{"compound": "CoPdPt", "space_group": "R-3m", "method": "r²SCAN", "cell volume V (hexagonal axes) [Å³]": 249.7, "number of formula units Z": 6}
{"compound": "ZrAgAl2", "space_group": "P4/mmm", "method": "EAM (force field)", "cell volume V [Å³]": 73.63, "number of atoms in the cell": 4, "volume per atom [Å³]": 18.41}
{"compound": "paraelectric SbSI", "method": "r2SCAN+D4", "cell volume V (12 atoms) [Å³]": 367.6, "volume per atom [Å³]": 30.63}
{"compound": "InGaAl2N4", "space_group": "I-42m", "method": "MACE-MPA-0 (machine-learned potential)", "cell volume V [Å³]": 192.7, "number of formula units Z": 2}
{"compound": "VIr5", "space_group": "Cmmm", "method": "MACE-MPA-0 (machine-learned potential)", "cell volume V (Z = 2) [Å³]": 171.3}
{"compound": "Rh2CoSn", "space_group": "I4/mmm", "method": "N12", "cell volume V [Å³]": 114.5, "number of atoms in the cell": 8}
{"compound": "MnZr27Te26", "space_group": "P-6m2", "method": "r²SCAN", "cell volume V (54 atoms) [Å³]": 1308}
{"compound": "CdZn5O6", "space_group": "Amm2", "method": "PBE+D3(BJ)", "cell volume V (Z = 2) [Å³]": 344.6}
{"compound": "AgTlInAlF6", "space_group": "F-43m", "method": "PBEsol", "cell volume V (Z = 4) [Å³]": 606.4, "volume per atom [Å³]": 15.16}
{"compound": "Sc3Al2N5", "space_group": "C2/m", "method": "SevenNet-0 (machine-learned potential)", "cell volume V [Å³]": 208.2, "number of formula units Z": 2}
{"compound": "Ba2UO5", "space_group": "Pnma", "method": "r2SCAN+U", "cell volume V (Z = 4) [Å³]": 562.9}
{"compound": "Ti2SeS", "space_group": "P-6m2", "method": "r2SCAN+D3(BJ)-ATM", "cell volume V [Å³]": 62.92, "number of formula units Z": 1}
{"compound": "CaBePH", "space_group": "P3m1", "method": "HSE06", "cell volume V (Z = 1) [Å³]": 53.92}
{"compound": "Fe2Co4Pd3Pt3", "space_group": "Cm", "method": "SevenNet-l3i5 (machine-learned potential)", "cell volume V (Z = 2) [Å³]": 327.9}
{"compound": "Cs2Ca2H2Cl3F", "space_group": "C2/m", "method": "PBEsol", "cell volume V (Z = 2) [Å³]": 496.7}
{"compound": "Ti4TaN4", "space_group": "I4/m", "method": "r²SCAN", "cell volume V [Å³]": 191.2, "number of atoms in the cell": 18}